Q: What does r2SCAN with HSE06 band edges give for P on the Si site in Ba1 N2 Si1 in Cmce, #64 (in the growth that favours it most)?
A: The formation energy with Fermi level at valence band top (charge +1) is -1.65 eV and the formation energy with Fermi level at valence band top (charge -1) is 4.93 eV.

Task: estimate the r2SCAN with HSE06 band edges result for the S self-interstitial in Bi3 In5 S12 in C2/m, #12 (in the growth that favours it most) (remark: further charges may be stable).
Answer: formation energy with Fermi level at valence band top (charge +5) -3.26 eV, formation energy with Fermi level at valence band top (charge +4) -2.88 eV, formation energy with Fermi level at valence band top (charge +3) -2.00 eV, formation energy with Fermi level at valence band top (charge +2) -1.39 eV, formation energy with Fermi level at valence band top (charge 0) 1.39 eV and formation energy with Fermi level at valence band top (charge -2) 5.55 eV

Q: What does r2SCAN give for MgTiIn2 in P4/mmm?
A: The nearest neighbours (Mg–In) is 3.04 Å and the nearest neighbours (Ti–In) is 3.04 Å.

Task: estimate the r2SCAN result for Sr2YO3 in Immm.
Answer: shear modulus 71 GPa and Young's modulus 176 GPa

Q: What does r2SCAN give for Sn substituting for Si (site 2 of 2) in WTiSi2C4 in P3m1 (5.56% Sn)?
A: The lattice constant a is 3.171 Å, the lattice constant c is 10.84 Å, the mean distance from the doped site to its 4 nearest neighbours is 2.142 Å and the change in volume per atom is 1.086 %.

Task: estimate the r2SCAN+U+rVV10 result for MnH₁₀C₈O₁₂ in P-1, #2.
Answer: layer electron affinity 2.15 eV, layer net moment 5 μB per formula unit, layer thickness between outermost nuclei 5.00 Å, layer spacing in the crystal 2.97 Å and shortest contact between layers 1.67 Å

Task: estimate the PBEsol result for Sr3As2 in P-3m1 (remark: without LO-TO splitting).
Answer: top optical phonon 160 cm-1

Q: What does r2SCAN+rVV10 with HSE06 band edges give for single-layer BiOBr on a RuO₂(110) electrode (remark: this method failed a lab check: a barrier's change between two contacts, against spectra)?
A: The hole barrier is 2.76 eV.

Task: estimate the r2SCAN result for O14 S2 Te2 Yb2 Zn1 in P-1, #2.
Answer: mean Bader basin volume (Yb) 12.2 Å³, mean Bader basin volume (Zn) 8.5 Å³, mean Bader basin volume (Te) 20.6 Å³, mean Bader basin volume (S) 3.5 Å³ and mean Bader basin volume (O) 15.5 Å³

Task: estimate the r2SCAN result for TiCrPt6 in P4/mmm.
Answer: states at Fermi level with spin-orbit coupling 0.86 per eV per atom and cohesive energy with spin-orbit coupling 5.50 eV/atom

Q: What does r2SCAN+U give for Rb2CoO3 in Cmce (at 300 K)?
A: The frequency below which heat is carried (50%) is 34 cm-1 and the frequency below which heat is carried (90%) is 158 cm-1.

Q: What does r2SCAN give for Co5 Mn6 Pt1 in Immm, #71?
A: The nearest neighbours (Mn–Co) is 2.45 Å and the nearest neighbours (Mn–Pt) is 2.56 Å.

Task: estimate the vdW-DF-C09 result for Nb2 Pt1 S6 in C2/m, #12 (+2.4% biaxial strain in the (001) plane).
Answer: density of states within about 0.2 eV of the Fermi level 0.146 states/eV per atom

Task: estimate the r2SCAN result for Ca2Au3In4Ge2 in Cmmm.
Answer: states at Fermi level with spin-orbit coupling 0.37 per eV per atom

Q: What does r2SCAN+rVV10 give for P63/mmc Mg3BN3(10-12) on P21/c La2SiO5(010)?
A: The shortest distance across is 1.98 Å.

Q: What does r2SCAN give for Ac2N2Te in C2/c?
A: The volume is 24.2 Å³/atom.

Q: What does r2SCAN give for Cu1 Ge1 Nd3 S7 in P6₃, #173 (remark: signs depend on the cell's orientation)?
A: The Pockels coefficient (r33) is -0.94 pm/V, the Pockels coefficient (r13) is 0.30 pm/V, the Pockels coefficient (r51) is -0.25 pm/V and the Pockels coefficient (r41) is 0.07 pm/V.

Q: What does r2SCAN+rVV10 give for Ba4 Hf1 S6 in R-3c, #167?
A: The mean phonon frequency (Ba) is 90 cm-1, the mean phonon frequency (Hf) is 114 cm-1 and the mean phonon frequency (S) is 211 cm-1.

Task: estimate the r2SCAN+rVV10 result for Cr1 Ni1 Rb2 S4 in Fddd, #70.
Answer: hole mass (along a) 1.1 m_e, hole mass (along b) 1.9 m_e and hole mass (along c) 13 m_e

Q: What does r2SCAN+rVV10 give for Cs2 Cu4 La4 S9 in C2/m, #12?
A: The energy above hull is 32 meV/atom, the cohesive energy is 4.97 eV/atom and the density is 4.78 g/cm³.

Q: What does HISS give for Co1 Ni3 Si4 V4 in Pmm2, #25 (at 2 GPa)?
A: The computed band gap is 0.00 eV.

Q: What does r2SCAN give for Fe1 Ti2 V3 in R-3m, #166?
A: The bulk modulus is 170 GPa.

Task: estimate the r2SCAN result for Ba1 O8 Sn1 V2 in P-3, #147.
Answer: bulk modulus 30 GPa

Task: estimate the r2SCAN result for Co3 Ir5 in Cmmm, #65.
Answer: states at Fermi level with spin-orbit coupling 0.94 per eV per atom and cohesive energy with spin-orbit coupling 5.68 eV/atom

Q: What does PBEsol+SOC give for Fe (iron) in P6/mmm, #191?
A: The density of states within about 0.2 eV of the Fermi level is 1.758 states/eV per atom and the largest spin moment on one atom is 0.007 μB.
Experiment gives Fe (γ, Fm-3m) an ordered moment of 0.7 μB (for Fe, neutron diffraction).

Q: What does r2SCAN+rVV10 give for MnCrTe4 in P2/m?
A: The log moment slope with log volume is 0.53 and the hydrostatic bulk modulus is 35.4 GPa.

Task: estimate the PBEsol result for Ag2 Cd1 Cu3 in Cmmm, #65.
Answer: volume 14.5 Å³/atom

Task: estimate the r2SCAN result for Mg1 O6 Rh1 Y2 in P2₁/c, #14.
Answer: shear modulus 83.5 GPa, Young's modulus 217 GPa, Poisson ratio 0.30, density 5.88 g/cm³, hydrostatic bulk modulus 178 GPa and universal anisotropy index 0.21

Q: What does r2SCAN+U+rVV10 give for Cl5 Fr3 Mn1 in I4/mcm, #140?
A: The effective density of valence states at 300 K is 2.1e+20 per cm³, the distance to the next valence band of its spin is 0.00 eV and the distance to the valence top of the other spin is 0.07 eV.

Q: What does r2SCAN give for a (11-24)-oriented B4 Gd1 Ta1 surface in P6/mmm, #191?
A: The surface energy is 2.51 J/m2.

Task: estimate the r2SCAN result for a (0001)-oriented Nb4 S8 Ti1 surface in R3m, #160.
Answer: surface energy 0.76 J/m2

Task: estimate the r2SCAN + spin-orbit coupling result for conduction electrons in Ba4 C2 Cu1 Li1 O10 in I-42m, #121.
Answer: Seebeck coefficient at 300 K (doping 1e+18 per cm³) -627 μV/K, Seebeck coefficient at 300 K (doping 1e+19 per cm³) -429 μV/K, Seebeck coefficient at 300 K (doping 1e+20 per cm³) -231 μV/K and Seebeck coefficient at 300 K (doping 1e+21 per cm³) -54 μV/K